rhombohedral Hf3Fe4Sn (R-3m, no. 166) / rVV10 / unit-cell volume (hexagonal axes, 24 atoms): 371.5 Å³ / volume per atom: 15.48 Å³
tetragonal Pb2ZrO2Se2 (I4/mmm, no. 139) / SevenNet-0 (machine-learned potential) / unit-cell volume (Z = 2): 296.6 Å³
monoclinic MgIn2GeN4 (Pc, no. 7) / r2SCAN+rVV10 / unit-cell volume (Z = 2): 215.0 Å³
tetragonal RbKMgH4 (I4mm, no. 107) / PET-MAD-S 1.6 (machine-learned potential) / unit-cell volume (14 atoms): 228.3 Å³ / volume per atom: 16.30 Å³
orthorhombic Fr2VI5 (Fmm2, no. 42) / r2SCAN+U+rVV10 / unit-cell volume (32 atoms): 1545 Å³ / volume per atom: 48.29 Å³
Ca2LaAlN (Cmmm) / PET-MAD-S 1.6 (machine-learned potential) / unit-cell volume: 244.1 Å³ / number of atoms in the cell: 10 / volume per atom: 24.41 Å³
SrCaMgAsSb (Cmc21) / DFT-PBEsol / unit-cell volume (20 atoms): 573.6 Å³
orthorhombic K2NaMnO4 (Fddd, no. 70) / r2SCAN+U / unit-cell volume (128 atoms): 1990 Å³
tetragonal GeWO5 (I4mm, no. 107) / DFT-PBEsol / unit-cell volume (Z = 2): 226.5 Å³
cubic LuSe (F-43m, no. 216) / DFT-PBEsol / unit-cell volume: 234.0 Å³ / number of formula units Z: 4
orthorhombic IrNiRhAl4 (Amm2, no. 38) / MACE-MPA-0 (machine-learned potential) / unit-cell volume (Z = 2): 204.5 Å³
rhombohedral ordered Hg0.2Cd0.8Te (R3m, no. 160) / HSE06+D3 / unit-cell volume (hexagonal axes, 30 atoms): 1005 Å³
trigonal ordered CdTe0.5Se0.5 (P3m1, no. 156) / PBE+D3(BJ) / unit-cell volume: 128.1 Å³ / number of atoms in the cell: 4
RbAgTe (P-6m2) / r2SCANh / unit-cell volume: 104.2 Å³ / number of atoms in the cell: 3
trigonal AlNbCN (P3m1, no. 156) / DFT-PBEsol / unit-cell volume: 49.65 Å³ / number of atoms in the cell: 4 / volume per atom: 12.41 Å³
In2GeSiO7 (Cm) / DFT-PBEsol / unit-cell volume (Z = 2): 274.4 Å³
monoclinic Cu3RuCl2F6 (C2/m, no. 12) / DFT (r2SCAN) / unit-cell volume: 348.0 Å³ / number of atoms in the cell: 24
tetragonal Ti3Pt3Ge2Si (I-4m2, no. 119) / PET-OMAD-S (machine-learned potential) / unit-cell volume: 306.7 Å³ / number of formula units Z: 2
trigonal LaZrTaO6 (P312, no. 149) / DFT-PBE / unit-cell volume: 132.0 Å³ / number of atoms in the cell: 9
orthorhombic Sr2CaIr (Pnma, no. 62) / r2SCAN+SOC / unit-cell volume: 538.4 Å³ / number of formula units Z: 4
tetragonal TaWCN (P4/mmm, no. 123) / DFT-PBEsol / unit-cell volume: 41.75 Å³ / number of formula units Z: 1 / volume per atom: 10.44 Å³
cubic Sr3SbBr3 (Pm-3m, no. 221) / DFT-PBEsol / unit-cell volume: 256.5 Å³ / number of atoms in the cell: 7 / volume per atom: 36.65 Å³
Co6HfGe4 (P-6m2) / HISS / unit-cell volume (Z = 1): 134.4 Å³ / volume per atom: 12.22 Å³
orthorhombic CaF2 (Pmc21, no. 26) / DFT-PBEsol / unit-cell volume (6 atoms): 83.67 Å³
perovskite SrVO3 / DFT-PBEsol / unit-cell volume (5 atoms): 55.52 Å³
monoclinic ZrS3 (P21/m, no. 11) / rVV10 / unit-cell volume: 171.3 Å³ / number of formula units Z: 2 / volume per atom: 21.41 Å³
trigonal Ba3SrNb2O9 (P-3m1, no. 164) / DFT-PBE / unit-cell volume: 241.5 Å³ / number of atoms in the cell: 15
KMgH3 (Pm-3m) / DFT-PBEsol / unit-cell volume: 62.54 Å³ / number of formula units Z: 1
trigonal Ti3VSe3Te5 (P3m1, no. 156) / r2SCAN+rVV10 / unit-cell volume: 307.2 Å³ / number of formula units Z: 1 / volume per atom: 25.60 Å³
trigonal MgCd2Zn3Te6 (P3m1, no. 156) / SevenNet-l3i5 (machine-learned potential) / unit-cell volume: 393.0 Å³ / number of atoms in the cell: 12
cubic NbCoCuGa (F-43m, no. 216) / DFT (r2SCAN) / unit-cell volume: 212.8 Å³ / number of atoms in the cell: 16 / volume per atom: 13.30 Å³
Ta (Im-3m) / SevenNet-l3i5 (machine-learned potential) / unit-cell volume (2 atoms): 36.65 Å³